We ran DFT-r2SCAN on Sc2TaWC4 (space group P2/m) and found that its unit cell volume (Z = 1) is 91.04 Å³.

We ran HISS on Ba3Al2In4 (space group C2/m) and found that its unit cell volume (Z = 2) is 579.3 Å³.

When HfGeO4 (space group P21212) is calculated with DFT-PBEsol, the unit cell volume is 128.2 Å³, the number of atoms in the cell is 12 and the volume per atom is 10.68 Å³.

We ran SOGGA on CaAg6Ge2 (space group P4/mmm) and found that its unit cell volume is 164.0 Å³, its number of atoms in the cell is 9 and its volume per atom is 18.23 Å³.

We ran r2SCAN+rVV10 on RbTiICl4 (space group C2/m) and found that its unit cell volume is 977.2 Å³, its number of atoms in the cell is 28 and its volume per atom is 34.90 Å³.

We ran rev-vdW-DF2 on PtGeI6 (space group R-3) and found that its unit cell volume (hexagonal axes, Z = 3) is 918.7 Å³.

We ran DFT-r2SCAN on Y3PdAg2 (space group P4/mmm) and found that its unit cell volume is 138.2 Å³ and its number of formula units Z is 1.

We ran DFT-r2SCAN on Y3RhIr2In2Sn (space group Amm2) and found that its unit cell volume is 379.8 Å³ and its number of atoms in the cell is 18.

When Au3In (space group P63/mmc) is calculated with DFT-r2SCAN, the unit cell volume (8 atoms) is 147.0 Å³.

When Pt2Bi (space group P4/nmm) is calculated with DFT-PBE, the unit cell volume is 120.3 Å³ and the number of formula units Z is 2.

When TiV2O6 (space group Pbcn) is calculated with r2SCAN+U, the unit cell volume (Z = 4) is 358.2 Å³.

When PdNi3GeSi3 (space group Pm) is calculated with BLYP, the unit cell volume is 114.5 Å³, the number of atoms in the cell is 8 and the volume per atom is 14.32 Å³.

We ran MACE-MPA-0 (machine-learned potential) on AlPbO2 (space group P63/mmc) and found that its unit cell volume is 145.5 Å³ and its number of atoms in the cell is 8.

When Rb4MgTi4Te9 (space group R3m) is calculated with DFT-r2SCAN, the unit cell volume (hexagonal axes) is 1762 Å³ and the number of atoms in the cell is 54.

When Li4Ge (space group Pnma) is calculated with DFT-r2SCAN, the unit cell volume (Z = 4) is 323.0 Å³.

We ran PBE+U on BaCr4O8 (space group R-3) and found that its unit cell volume (hexagonal axes) is 521.4 Å³ and its number of atoms in the cell is 39.

When LaPdIn5 (space group P4/mmm) is calculated with DFT-r2SCAN, the unit cell volume is 173.0 Å³, the number of formula units Z is 1 and the volume per atom is 24.71 Å³.

We ran DFT-PBEsol on Cs2Ca2AsSb (space group P4mm) and found that its unit cell volume (6 atoms) is 233.0 Å³.

When Mn2NiSi (space group I-4m2) is calculated with DFT-r2SCAN, the unit cell volume is 96.48 Å³ and the number of formula units Z is 2.

We ran DFT-r2SCAN on CrPdAu2 (space group P4/mmm) and found that its unit cell volume is 65.20 Å³ and its number of atoms in the cell is 4.

We ran DFT-PBEsol on tetragonal GeO2 and found that its unit cell volume (6 atoms) is 56.64 Å³.

We ran DFT-PBEsol on Nb4Rh4AsP3 (space group Pm) and found that its unit cell volume (12 atoms) is 170.8 Å³.

We ran PET-OMAD-S (machine-learned potential) on Cd2HgTe3 (space group P3m1) and found that its unit cell volume is 206.3 Å³ and its number of formula units Z is 1.

When wurtzite InP is calculated with DFT-PBE, the unit cell volume (Z = 2) is 105.8 Å³.

We ran DFT-r2SCAN on CaTiN2 (space group P63/mmc) and found that its unit cell volume (Z = 2) is 91.76 Å³ and its volume per atom is 11.47 Å³.

We ran Hartree-Fock on SnO2 (space group I-42d) and found that its unit cell volume is 307.2 Å³ and its number of formula units Z is 4.

We ran WC on wurtzite InAs (space group P63mc) and found that its unit cell volume is 112.4 Å³ and its number of atoms in the cell is 4.

We ran DFT-PBEsol on BaGa3In (space group Fmm2) and found that its unit cell volume is 474.9 Å³ and its number of formula units Z is 4.

When cubic K2SnCl6 is calculated with DFT-PBEsol, the unit cell volume is 983.5 Å³ and the number of atoms in the cell is 36.

When CmTa2O7 (space group C2/m) is calculated with DFT-r2SCAN, the unit cell volume is 487.6 Å³ and the number of atoms in the cell is 40.

We ran DFT-r2SCAN on K2SiTe3 (space group C2/m) and found that its unit cell volume (Z = 4) is 940.3 Å³ and its volume per atom is 39.18 Å³.

We ran PET-MAD-S 1.6 (machine-learned potential) on InAlN2 (space group P3m1) and found that its unit cell volume is 51.50 Å³ and its number of formula units Z is 1.